Calculated properties

| crystal | symmetry | theory | remark | result |
|---|---|---|---|---|
| ZnTaNbSb3 | I212121 | r2SCAN | - | cell volume V 484.1 Å³; number of formula units Z 4; volume per atom 20.17 Å³ |
| MgTa2O4 | Pnnm | r2SCAN | - | unit cell volume (14 atoms) 155.3 Å³ |
| Rb2Se | Fdd2 | HSE06 | - | volume of the unit cell 1010 Å³; number of formula units Z 8; volume per atom 42.07 Å³ |
| V₂Al | P4₂/mnm, #136 | MACE-MPA-0 (machine-learned potential) | - | conventional cell volume 418.4 Å³; number of atoms in the cell 30; volume per atom 13.95 Å³ |
| Sc₂Nb₂AlGa₃Sb₄ | Cm, #8 | MACE-MPA-0 (machine-learned potential) | - | cell volume 480.7 Å³; number of formula units Z 2 |
| In₃BP₄ | Imm2, #44 | r2SCAN | - | unit-cell volume 366.6 Å³; number of formula units Z 2 |
| Ba₂Gd₅Te₇ | I4/mmm, #139 | r2SCAN | - | volume of the conventional unit cell (28 atoms) 945.3 Å³ |
| Tb₂NpN₄ | Pbam, #55 | r2SCAN | - | unit cell volume (14 atoms) 197.7 Å³ |
| MgAgCl₃ | P2₁/m, #11 | PBEsol | - | unit cell volume (Z = 2) 229.6 Å³; volume per atom 22.96 Å³ |
| TiCoAs | Pnma, #62 | r2SCAN | - | conventional cell volume 159.5 Å³; number of formula units Z 4 |
| NpSbSe₄ | C2/m, #12 | r2SCAN+rVV10 | - | conventional cell volume 346.1 Å³; number of formula units Z 2 |
| Nb2Si3C5 | I-4m2 | PBEsol | - | unit-cell volume (Z = 2) 235.3 Å³ |
| CaLaMn₄Ge₄ | P4/mmm, #123 | PBEsol | - | unit cell volume (10 atoms) 171.0 Å³; volume per atom 17.10 Å³ |
| Ra2GdBiO6 | P4/mmm | r2SCAN | - | volume of the unit cell (Z = 1) 169.4 Å³ |
| IrNi2Ge2Si | P4mm | r2SCAN | - | unit cell volume 82.00 Å³; number of atoms in the cell 6 |
| CeAgSi | P-62m | r2SCAN | - | unit cell volume 197.1 Å³; number of atoms in the cell 9 |
| HgAu₂N | P4/mmm, #123 | LDA | doubtful: it relaxed to a cell whose proportions differ from the given one's by over 8% | unit-cell volume (Z = 1) 83.33 Å³; volume per atom 20.83 Å³ |
| LaTe₂ | P-62m, #189 | PBE | - | cell volume 292.7 Å³; number of formula units Z 3 |
| Co2AgAl2 | I4/mmm | SevenNet-l3i5 (machine-learned potential) | doubtful: it relaxed to a cell whose proportions differ from the given one's by over 8% | unit cell volume 135.1 Å³; number of formula units Z 2 |
| Ca₂LaInO | P4/mmm, #123 | HSE06 | - | unit cell volume 121.8 Å³; number of atoms in the cell 5 |
| RuIn₂ | Fddd, #70 | MACE-MPA-0 (machine-learned potential) | - | cell volume V 447.5 Å³; number of atoms in the cell 24 |
| Ti3Mo2Ni | P4/mmm | HSE06 | - | conventional cell volume 89.19 Å³; number of formula units Z 1; volume per atom 14.87 Å³ |
| Zn₃SbI₃ | Amm2, #38 | r2SCAN+D4 | - | cell volume V (Z = 2) 468.3 Å³; volume per atom 33.45 Å³ |
| Be₁₂V | I4/mmm, #139 | r2SCAN | - | cell volume V (26 atoms) 215.7 Å³; volume per atom 8.297 Å³ |